| compound | symmetry | system | functional | remark | result |
|---|---|---|---|---|---|
| Bi3O5 | P-1 | - | r²SCAN + spin-orbit coupling | The undoped crystal's own electrons and holes change the coefficient by 10 μV/K or more up to 10¹⁸ per cm³ at 900 K, and the second set's often at heavier doping and lower temperature too. Those values hang on the gap, and on giving electrons and holes the same relaxation time. r2SCAN usually makes a gap too narrow. HSE06 gives these bands a gap of 2.10 eV | undoped conductivity over relaxation time (best conducting, 900 K) 0.0041 ×10¹⁸ per Ω m s; undoped conductivity over relaxation time (second, 900 K) 0.0011 ×10¹⁸ per Ω m s; undoped conductivity over relaxation time (third, 900 K) 0.00046 ×10¹⁸ per Ω m s |
| Ru2Ni3Ag | P4/mmm | - | DFT (r2SCAN) | - | lattice constant a 2.621 Å; lattice constant c 11.01 Å; density 10.67 g/cm³; mean distance to the nearest neighbour 2.542 Å |
| PdPt5 | C2/m | - | hybrid DFT (HSE06) | - | formation energy -0.02 eV/atom |
| Ce3NiPt2Pb2Sn | Amm2 | - | DFT (r2SCAN) | - | field gradient Vzz (Pb) 21.3 ×10²¹ V/m²; field gradient's asymmetry (Pb) 0.54 |
| ordered SnTe0.25S0.75 | Pm | at a temperature of 300 K | r²SCAN+rVV10 | - | frequency below which heat is carried in 100 nm grains (50%) 46 cm-1; frequency below which heat is carried in 100 nm grains (90%) 104 cm-1 |
| Y2PdGa6 | P-3m1 | - | DFT (r2SCAN) | - | electrons per atom (filled shells, Y 4d) 2.2; band centre from the Fermi level (filled shells, Y 4d) -2.36 eV; electrons per atom (filled shells, Pd 4d) 9.2; band centre from the Fermi level (filled shells, Pd 4d) -3.58 eV; electrons per atom (filled shells, Ga 4s) 1.0; band centre from the Fermi level (filled shells, Ga 4s) -6.49 eV |
| CsSrBr2Cl | P4/mbm | - | r²SCAN+rVV10 | - | distance to the next valence band 0.00 eV |
| YSnF7 | P2_1/c | v_F defect, crystallographic site 4e, x/a = 0.48, y/b = 0.23, z/c = 0.36 | DD-RSH-CAM | - | transition level above valence band (+1/0) 8.21 eV; transition level below conduction band (+1/0) 3.79 eV; transition level above valence band (0/-1) 8.54 eV; transition level below conduction band (0/-1) 3.46 eV |
| NiAl(110) on MoSi-terminated Mo5Si3(110) (W5Si3 type) | - | - | r²SCAN+rVV10 | - | work of separation 3.59 J/m²; work of adhesion (at most twice the metal's surface energy) 3.59 J/m²; contact angle 37 degrees; spacing 1.86 Å |
| Ti2MnPt2CoAl2 | P-4m2 | - | HISS | - | density of states within about 0.2 eV of the Fermi level 0.045 states/eV per atom; spin polarisation near the Fermi level 94.79 %; largest spin moment on one atom 1.863 μB |
| VIrPb | F-43m | - | rSCAN | - | calculated band gap 0.58 eV |
| glassy Al0.59Sc0.41O1.327N0.115 | - | - | DFT (r2SCAN) | a learned potential made the glass | static dielectric constant 14.573 |